Calculated properties

r²SCAN run on CuCa2F6 (space group Cmce, No. 64) finished: Cv(50 K) = 29.7 J/(mol K), Cv(100 K) = 90.9 J/(mol K), Cv(200 K) = 164.7 J/(mol K), Cv(298 K) = 193.5 J/(mol K), Cv(600 K) = 216.0 J/(mol K), Cv(1000 K) = 221.4 J/(mol K)
r²SCAN+rVV10 run on C14H14Cu2I2N4 (space group P-1, No. 2) finished: Cv(50 K) = 97 J/(mol K), Cv(100 K) = 173 J/(mol K), Cv(200 K) = 270 J/(mol K), Cv(298 K) = 356 J/(mol K), Cv(600 K) = 569 J/(mol K), Cv(1000 K) = 709 J/(mol K)